First-principles data

crystal  symmetry  theory  result
orthorhombic BiSeCl (bismuth selenochloride)  Pmmn  HSE06+D3  unit cell volume 182.9 Å³; number of atoms in the cell 6; volume per atom 30.48 Å³
cubic ZrPd2Cd  Fm-3m  r2SCAN meta-GGA  unit cell volume 281.4 Å³; number of atoms in the cell 16
triclinic MnZr15O32  P1  PBE0  unit cell volume 531.8 Å³; number of formula units Z 1
wurtzite ZnSe  P63mc  DFT (PBE)  unit cell volume 95.28 Å³; number of atoms in the cell 4; volume per atom 23.82 Å³